Formula  Space group  Method  Layer electron affinity [eV]  Layer thickness between outermost nuclei [Å]  Layer strain when freed [%]  Layer spacing in the crystal [Å]  Shortest contact between layers [Å]
HfNCl  R-3m, rhombohedral  r2SCAN+rVV10  4.30  6.22  0.0  9.22  3.65